Computed values

compound, space group, theory, abs(CQ) for Ca [MHz], highest Ca NQR frequency [MHz], EFG Vzz (N) [×10²¹ V/m²], N quadrupolar asymmetry parameter ηQ, abs(CQ) for N [MHz], highest N NQR frequency [MHz]
CsCa(NO₂)₃, R3, r2SCAN, 0.363, 0.078, -11.5, 0.31, 5.66, 4.68